Calculated properties

Crystal & Space group & System & Method & Remark & Result \\
\hline
rhombohedral lithium tantalate & - & chlorine interstitial migration, singly positive & HSE06 & this method missed its lab check & migration energy barrier for 3D percolation 0.96 eV \\
magnesium oxide & - & cobalt interstitial migration, net charge 0, unpaired electrons: 1 & r2SCAN & this method missed its lab check & migration energy barrier for 3D percolation 0.10 eV \\
zinc telluride & - & chlorine interstitial migration, singly positive & RPA+ on r²SCAN's orbitals & The final single points moved r2SCAN's barrier by -0.15 eV, so it depends on the k-points, or on which electronic state a run finds; this method missed its lab check & migration energy barrier for 3D percolation 0.54 eV \\
rhombohedral yttrium oxyfluoride & - & diffusion of the In$_{Y}$-V$_{Y}$ complex, triply negative & r2SCAN & - & migration energy for two-dimensional diffusion in the (0 0 1) plane 3.05 eV; energy of the highest saddle point for an impurity jump 1.98 eV; upper-bound migration barrier for 3D percolation 3.63 eV \\
corundum aluminum oxide & - & helium interstitial migration, net charge 0 & HSE06 & this method missed its lab check & migration energy barrier for 3D percolation 2.31 eV \\
gallium arsenide & - & hydrogen interstitial migration, singly negative & CCSD(T) embedded in RPA+ & - & migration energy barrier for 3D percolation 0.99 eV \\
germanium & - & boron interstitial migration, singly positive & CCSD(T) embedded in RPA+ & The program warned of gap_may_close & migration energy barrier for 3D percolation 0.45 eV \\
cadmium telluride & - & germanium interstitial migration, doubly positive & HSE06 & this method missed its lab check & migration energy barrier for 3D percolation 0.98 eV \\
Ba4PtO6 & R-3c & Ba migration by the vacancy mechanism, charge: 2, path: the easiest & r²SCAN on a learned potential's paths & - & diffusion barrier 1.32 eV \\
bixbyite yttria & - & magnesium interstitial migration, doubly positive & r2SCAN & - & migration energy (E$_m$) for three-dimensional transport 1.05 eV \\
bulk 2H-molybdenum disulphide & - & fluorine interstitial migration, singly negative & r2SCAN & r2SCAN's barrier changed by -0.11 eV from the smaller supercell to the larger, so it may not be converged in the cell's size; this method missed its lab check & barrier height for (0 0 1) in-plane migration 1.12 eV \\
rutile tin dioxide & - & diffusion of the C$_{O}$-V$_{O}$ complex, net charge 0, unpaired electrons: 2 & r2SCAN & At the lowest form or the saddle a carrier is only weakly bound, and spreads over much of the supercell & migration energy along [0 0 1] 2.39 eV; energy of the highest saddle point for an impurity jump 1.93 eV; upper-bound migration barrier for 3D percolation 2.68 eV \\